First-principles data

AuCu3-type LuGa3 by PBEsol → volume of the conventional unit cell 70.64 Å³, number of formula units Z 1, volume per atom 17.66 Å³